Simulation summary

[r²SCAN] LaRuPdSi2 (space group I-4m2): mean Bader atomic volume of lanthanum = 20.5 Å³, mean Bader atomic volume of ruthenium = 19.2 Å³, mean Bader atomic volume of palladium = 18.6 Å³, mean Bader atomic volume of silicon = 15.5 Å³
[r²SCAN] orthorhombic Nb2AuB2 (space group Cmmm): mean Bader atomic volume of niobium = 12.6 Å³, mean Bader atomic volume of gold = 20.9 Å³, mean Bader atomic volume of boron = 8.8 Å³
[r2SCAN+U] monoclinic W17O47 (space group P2/m): mean Bader atomic volume of tungsten = 9.2 Å³, mean Bader atomic volume of oxygen = 14.1 Å³
[r2SCAN+U+rVV10] tetragonal K3CoCl5 (space group I4/mcm): mean Bader atomic volume of potassium = 20.8 Å³, mean Bader atomic volume of cobalt = 12.6 Å³, mean Bader atomic volume of chlorine = 32.9 Å³
[r²SCAN] tetragonal Zr2In3 (space group P4/m): mean Bader atomic volume of zirconium = 18.2 Å³, mean Bader atomic volume of indium = 24.8 Å³
[r²SCAN] K5NpO6 (space group C2/m): mean Bader atomic volume of potassium = 20.0 Å³, mean Bader atomic volume of neptunium = 13.4 Å³, mean Bader atomic volume of oxygen = 16.9 Å³
[r2SCAN+U] NaMo2O2(PO4)(P2O7) (space group P21/c): mean Bader atomic volume of sodium = 9.2 Å³, mean Bader atomic volume of molybdenum = 9.8 Å³, mean Bader atomic volume of phosphorus = 2.8 Å³, mean Bader atomic volume of oxygen = 16.1 Å³
[r²SCAN] trigonal Y3RuIr2 (space group P-3m1): mean Bader atomic volume of yttrium = 13.8 Å³, mean Bader atomic volume of ruthenium = 23.5 Å³, mean Bader atomic volume of iridium = 26.8 Å³
[r2SCAN+U] rhombohedral Ni5V(PO4)6 (space group R3): mean Bader atomic volume of nickel = 8.8 Å³, mean Bader atomic volume of vanadium = 6.3 Å³, mean Bader atomic volume of phosphorus = 2.8 Å³, mean Bader atomic volume of oxygen = 14.6 Å³
[r²SCAN] CeMg2P2 (space group P-3m1): mean Bader atomic volume of cerium = 22.6 Å³, mean Bader atomic volume of magnesium = 6.4 Å³, mean Bader atomic volume of phosphorus = 37.0 Å³
[r²SCAN] orthorhombic HfNb5Mo6 (space group Immm): mean Bader atomic volume of hafnium = 14.0 Å³, mean Bader atomic volume of niobium = 15.2 Å³, mean Bader atomic volume of molybdenum = 18.7 Å³
[r²SCAN] orthorhombic Ca3IrZn2 (space group Pnma): mean Bader atomic volume of calcium = 16.5 Å³, mean Bader atomic volume of iridium = 34.6 Å³, mean Bader atomic volume of zinc = 34.4 Å³